Simulation summary

DFT-PBEsol run on CsLaIn2Cl6 [R3] finished: conventional cell volume (hexagonal axes) = 1090 Å³, number of atoms in the cell = 30
DFT (r2SCAN) run on LiMgRhAl intermetallic [F4̄3m] finished: conventional cell volume (Z = 4) = 232.0 Å³, volume per atom = 14.50 Å³
r2SCAN0 run on Cs1 O2 P1 S1 [P1̄] finished: conventional cell volume (20 atoms) = 470.6 Å³
r2SCAN+rVV10 run on perovskite YGaO₃ [Pnma] finished: conventional cell volume (20 atoms) = 218.7 Å³, volume per atom = 10.94 Å³